DFT results

At the r2SCAN level, KGdGe₂O₆ in C2/c shows a magnetic moment of 0.00 Bohr magnetons per atom.
According to r2SCAN+rVV10, ordered CdTe₀.₈S₀.₂ in P3m1 has a theoretical band gap Eg of 0.63 eV.